First-principles data

## K₃NiH₅ [P4/mbm, #127]
r²SCAN results
mean Bader basin volume (K): 21.8 Å³
mean Bader basin volume (Ni): 20.0 Å³
mean Bader basin volume (H): 12.4 Å³

## KLiInAs₂ [C2/m, #12]
r2SCAN+rVV10 results
mean Bader basin volume (K): 21.5 Å³
mean Bader basin volume (Li): 3.9 Å³
mean Bader basin volume (In): 24.3 Å³
mean Bader basin volume (As): 37.2 Å³

## EuInF6 [Fm-3m]
r²SCAN results
mean Bader basin volume (Eu): 15.6 Å³
mean Bader basin volume (In): 11.1 Å³
mean Bader basin volume (F): 17.7 Å³

## BaMg₃Sn₃ [P2₁/m, #11]
r²SCAN results
mean Bader basin volume (Ba): 30.8 Å³
mean Bader basin volume (Mg): 9.1 Å³
mean Bader basin volume (Sn): 50.3 Å³

## Ni4Sb3As [P-6m2]
r²SCAN results
mean Bader basin volume (Ni): 12.4 Å³
mean Bader basin volume (Sb): 20.9 Å³
mean Bader basin volume (As): 19.1 Å³

## Ba₂Pt₈Ge [Amm2, #38]
r²SCAN results
mean Bader basin volume (Ba): 22.3 Å³
mean Bader basin volume (Pt): 20.0 Å³
mean Bader basin volume (Ge): 13.9 Å³

## ScNi₅P [P4/mmm, #123]
r²SCAN results
mean Bader basin volume (Sc): 9.3 Å³
mean Bader basin volume (Ni): 12.5 Å³
mean Bader basin volume (P): 12.7 Å³

## Rb₂K₄Co₂O₅ [P4₂/mnm, #136]
r2SCAN+U results
mean Bader basin volume (Rb): 28.1 Å³
mean Bader basin volume (K): 20.1 Å³
mean Bader basin volume (Co): 16.7 Å³
mean Bader basin volume (O): 18.6 Å³

## Ni3Pt2Au [P4/mmm]
r²SCAN results
mean Bader basin volume (Ni): 10.2 Å³
mean Bader basin volume (Pt): 16.5 Å³
mean Bader basin volume (Au): 17.1 Å³

## LuNi [Pnma]
r²SCAN results
mean Bader basin volume (Lu): 16.0 Å³
mean Bader basin volume (Ni): 20.9 Å³

## SmPdP [P6₃/mmc, #194]
r²SCAN results
mean Bader basin volume (Sm): 17.7 Å³
mean Bader basin volume (Pd): 20.0 Å³
mean Bader basin volume (P): 21.1 Å³

## PdAu₃Zn₈ [P1, #1]
r²SCAN results
mean Bader basin volume (Pd): 16.8 Å³
mean Bader basin volume (Au): 21.2 Å³
mean Bader basin volume (Zn): 14.0 Å³

## Ba₈RhPd₂In [P2/m, #10]
r²SCAN results
mean Bader basin volume (Ba): 42.6 Å³
mean Bader basin volume (Rh): 45.8 Å³
mean Bader basin volume (Pd): 50.8 Å³
mean Bader basin volume (In): 77.3 Å³

## C₁₆H₁₆N₂O₄S [P2₁, #4]
r2SCAN+rVV10 results
mean Bader basin volume (C): 10.0 Å³
mean Bader basin volume (H): 5.9 Å³
mean Bader basin volume (O): 16.9 Å³
mean Bader basin volume (N): 10.3 Å³
mean Bader basin volume (S): 16.8 Å³

## Y₂RuIrIn [Imm2, #44]
r²SCAN results
mean Bader basin volume (Y): 15.7 Å³
mean Bader basin volume (Ru): 25.5 Å³
mean Bader basin volume (Ir): 28.1 Å³
mean Bader basin volume (In): 22.6 Å³

## Li₂BaCd₂Ge₂ [R3̄m, #166]
r²SCAN results
mean Bader basin volume (Li): 3.9 Å³
mean Bader basin volume (Ba): 29.2 Å³
mean Bader basin volume (Cd): 27.5 Å³
mean Bader basin volume (Ge): 34.2 Å³

## gold(III) phosphate [C2/c, #15]
r²SCAN results
mean Bader basin volume (Au): 19.2 Å³
mean Bader basin volume (P): 2.8 Å³
mean Bader basin volume (O): 15.4 Å³

## auric fluoride [P6₁22, #178]
r2SCAN+rVV10 results
mean Bader basin volume (Au): 16.6 Å³
mean Bader basin volume (F): 14.2 Å³

## ZrRh₂Zn [P4/mmm, #123]
r²SCAN results
mean Bader basin volume (Zr): 12.4 Å³
mean Bader basin volume (Rh): 18.8 Å³
mean Bader basin volume (Zn): 12.0 Å³

## Cr₆CN₃ [R3, #146]
r²SCAN results
mean Bader basin volume (Cr): 9.8 Å³
mean Bader basin volume (C): 10.2 Å³
mean Bader basin volume (N): 9.4 Å³

## Ac₄Ir₂Se [R3̄m, #166]
r2SCAN+rVV10 results
mean Bader basin volume (Ac): 31.8 Å³
mean Bader basin volume (Ir): 35.2 Å³
mean Bader basin volume (Se): 36.4 Å³

## LuPa₂O₆ [Immm, #71]
r²SCAN results
mean Bader basin volume (Lu): 11.6 Å³
mean Bader basin volume (Pa): 15.5 Å³
mean Bader basin volume (O): 12.3 Å³